Computed values

| Crystal | Space group | Case | Method | Remark | Result |
|---|---|---|---|---|---|
| SrCo₂As₂ | I4/mmm, No. 139 | - | r²SCAN with spin–orbit coupling | - | orbital moments (spins along [1 −1 0], Co) 0.065 μB; orbital moments (spins along c, Co) 0.047 μB |
| Nb₅Ru₆Pt | Immm, No. 71 | - | r²SCAN | - | elastic constant (C44) 87.8 GPa; elastic constant (C55) 111 GPa; elastic constant (C66) 75.0 GPa |
| nitrogen (N) | P6₃/mmc, No. 194 | - | HSE06+D3 | - | mean electron effective mass 1.60 m_e |
| LaTaO4 | Cmc21 | interstitial O | r²SCAN with HSE06 band edges | further charges may be stable; The perfect crystal gains by a distortion that a defect or a carrier set off in the larger supercell, so it is probably unstable at 0 K, and these numbers are for the undistorted form | transition level above valence band (0/-2) 2.18 eV; transition level below conduction band (0/-2) 2.73 eV |
| Co(0001) on ZnF2(110) (rutile structure) | - | - | r²SCAN+rVV10 | - | spacing 1.88 Å |
| Tl₂U₂S₅ | Cmce, No. 64 | - | r²SCAN+rVV10 | - | mean Bader basin volume (Tl) 30.2 Å³; mean Bader basin volume (U) 18.7 Å³; mean Bader basin volume (S) 25.3 Å³ |
| Ba₃Zn₂P₄ | C2/m, No. 12 | - | r²SCAN+rVV10 | - | formation energy -1.03 eV/atom |
| KV(SO₄)₂ | C2/m, No. 12 | - | GW (G0W0 from r²SCAN) | - | theoretical least direct gap 3.19 eV; theoretical band gap with spin-orbit coupling 3.20 eV; quasiparticle weight at valence top 0.73; quasiparticle weight at conduction bottom 0.70 |
| CuTe(001)/Si₂N₂O(110) stack | - | - | r²SCAN+rVV10 | this method failed a lab check: work of separation | work of separation 0.353 J/m² |
| WMo₁₄Cr | P4/mmm, No. 123 | - | r²SCAN | - | mean Bader charge (W) -0.18 e; mean Bader charge (Mo) -0.01 e; mean Bader charge (Cr) 0.27 e |
| Na₂TaPN₄ | I4̄, No. 82 | - | r²SCAN shifted to the HSE06 gap | - | refractive index at long wavelengths 2.11; electronic permittivity 4.45; refractive index at 589 nm 2.18; birefringence at long wavelengths 0.019; birefringence at 589 nm 0.020; Abbe number 23 |
| C9H6O7Sr | P-1 | electrons | HSE06 with spin–orbit coupling | The electrons are so heavy that they may hop rather than move in bands, which the calculation assumes | Seebeck coefficient at 300 K (doping 1e+18 per cm³) -685 μV/K; Seebeck coefficient at 300 K (doping 1e+19 per cm³) -487 μV/K; Seebeck coefficient at 300 K (doping 1e+20 per cm³) -288 μV/K; Seebeck coefficient at 300 K (doping 1e+21 per cm³) -83 μV/K |